Calculated properties

Ga3P2As (No. 186) / PBEsol / unit cell volume (Z = 2) 251.0 Å³ / volume per atom 20.91 Å³
YPdCu (No. 63) / r2SCAN / unit-cell volume 223.7 Å³ / number of atoms in the cell 12
CsPbI3 (cesium lead triiodide) (No. 2) / r²SCAN+rVV10 / volume of the conventional unit cell 973.6 Å³ / number of formula units Z 4
Y3InS6 (No. 146) / r2SCAN / unit cell volume (hexagonal axes) 739.2 Å³ / number of formula units Z 3 / volume per atom 24.64 Å³
Ba4SbTe2Cl (No. 139) / SevenNet-l3i5 (machine-learned potential) / volume of the unit cell (16 atoms) 680.6 Å³ / volume per atom 42.54 Å³
Zr6FeZn (No. 139) / r2SCAN / conventional cell volume (16 atoms) 327.0 Å³ / volume per atom 20.44 Å³
Li2HfSe3 (No. 12) / r²SCANh / cell volume (24 atoms) 491.3 Å³
LiZnFeO3 (C2) / rigid-ion Morse (force field) / unit cell volume 103.7 Å³ / number of atoms in the cell 12
Gd4N3Br3 (C2/m) / r²SCAN+rVV10 / unit cell volume (Z = 4) 872.4 Å³ / volume per atom 21.81 Å³
SnGeP2 (I-42d) / SevenNet-l3i5 (machine-learned potential) (remark: doubtful: it relaxed to a cell whose proportions differ from the given one's by over 8%) / volume of the conventional unit cell 393.0 Å³ / number of atoms in the cell 16
KPdIrF7 (C2/c) / r2SCAN / cell volume V 660.4 Å³ / number of atoms in the cell 40 / volume per atom 16.51 Å³
A-site-ordered perovskite SrCu3Ru4O12 / r2SCAN / unit cell volume 412.4 Å³ / number of formula units Z 2 / volume per atom 10.31 Å³
TaMoO4 (No. 113) / HSE06 / unit-cell volume 283.2 Å³ / number of formula units Z 4
LiZnF3 (No. 8) / PBEsol / unit cell volume 433.2 Å³ / number of formula units Z 8 / volume per atom 10.83 Å³
Bi2In2Sb2Se9 (No. 12) / PET-OMat-S+D3(BJ) (machine-learned potential) / volume of the conventional unit cell (30 atoms) 797.0 Å³
Mg2HfS4 (P4122) / r2SCAN / unit cell volume (Z = 4) 600.3 Å³
PdBi2 (No. 123) / r²SCAN+rVV10 / unit cell volume 78.66 Å³ / number of atoms in the cell 3 / volume per atom 26.22 Å³
LaSc3S4 (Pm-3m) / r2SCAN / cell volume 161.3 Å³ / number of formula units Z 1 / volume per atom 20.16 Å³
TiV6Mn2 (No. 12) / r²SCAN+rVV10 / volume of the unit cell 229.4 Å³ / number of atoms in the cell 18 / volume per atom 12.74 Å³
TiMn2 (No. 194) / r2SCAN (remark: doubtful) / unit cell volume (Z = 4) 185.2 Å³ / volume per atom 15.44 Å³
Sr2GeS4 (No. 11) / PBEsol / conventional cell volume 341.0 Å³ / number of atoms in the cell 14 / volume per atom 24.36 Å³
LiAgC2 (No. 187) / r2SCAN / volume of the conventional unit cell (Z = 1) 65.52 Å³
TiTa2B2 (No. 127) / r2SCAN / volume of the conventional unit cell 121.5 Å³ / number of formula units Z 2
Ba2ZrPbO6 (No. 123) / PBE / cell volume (10 atoms) 156.7 Å³ / volume per atom 15.67 Å³
HgSbAs (R3m) / PBEsol / unit cell volume (hexagonal axes, 9 atoms) 234.5 Å³
Sc4PSe3 (No. 65) / r2SCAN / volume of the unit cell 320.6 Å³ / number of formula units Z 2
Mo3Au (No. 223) / PET-OMat-S (machine-learned potential) / conventional cell volume (Z = 2) 128.8 Å³ / volume per atom 16.09 Å³
LaCu2O4 (No. 15) / r²SCAN+U+rVV10 / cell volume V (28 atoms) 334.0 Å³ / volume per atom 11.93 Å³
CsTlCl3 (cesium thallium trichloride) (No. 225) / r²SCAN+rVV10 / unit-cell volume 1350 Å³ / number of atoms in the cell 40
LiLuO2 (I41/amd) / r2SCAN / cell volume V 189.3 Å³ / number of atoms in the cell 16
KGe3AsS5 (P1) / r²SCAN+rVV10 / cell volume V 241.9 Å³ / number of formula units Z 1 / volume per atom 24.19 Å³
SrZrO3 (SZO) (No. 148) / rigid-ion Morse (force field) / cell volume V (hexagonal axes) 463.3 Å³ / number of atoms in the cell 30